First-principles data

formula & symmetry & theory & remark & result \\
\hline
WMoB₂ & I-4m2 & r2SCAN & - & unscreened plasma energy of free electrons 5.62 eV; least unscreened plasma energy over polarisations 4.74 eV; plasmonic quality −ε1/ε2 at 633 nm 0.08; sunlight absorbed by an opaque piece 35 %; daylight through a 10 nm film 15 %; width of hyperbolic range 0.00 eV \\
MgTiIrPt & I-4m2 & r2SCAN & - & states at the Fermi level 0.27 per eV per atom \\
AgTaNbSb3 & I212121 & PBEsol & - & energy of formation -0.08 eV/atom \\
MgNi₂P & Cmcm & r2SCAN & - & electrons per atom (filled shells, Ni 3d) 8.9; band centre from the Fermi level (filled shells, Ni 3d) -2.29 eV; electrons per atom (filled shells, P 3p) 4.1; band centre from the Fermi level (filled shells, P 3p) -5.47 eV \\
C6H8FeN10O2S2 & C2/c & r2SCAN+rVV10 & - & energy of formation -0.05 eV/atom \\
KScS2 & R-3m & DD-r2SCANH & - & calculated smallest direct gap 4.150 eV \\
YbNi₂Si₂ & I4/mmm & r2SCAN & - & bulk modulus 130 GPa \\
Bi₂Sc₆N₃S₂ & P-3m1 & r2SCAN & - & energy of formation -1.72 eV/atom \\
LaZr₂Rh₂ & I4/mmm & r2SCAN & - & states at the Fermi level per eV per atom of its element (La 5d) 0.83; states at the Fermi level per eV per atom of its element (La 4f) 0.063; states at the Fermi level per eV per atom of its element (Zr 4d) 0.77; states at the Fermi level per eV per atom of its element (Rh 4d) 0.18 \\
MnAs₂O₆ & P-31m & r2SCAN+U and HSE06 & - & strongest infrared line 536 cm-1; strongest infrared line's intensity 2750 km/mol; total infrared intensity 6098 km/mol; highest polar longitudinal frequency 778 cm-1 \\
AgZn₂F₆ & C2/m & r2SCAN & elastically unstable & density 5.18 g/cm³ \\
titanium oxydifluoride (TiOF₂) & C222₁ & r2SCAN+rVV10 & - & isochoric specific heat at 298 K 0.760 J/(g K) \\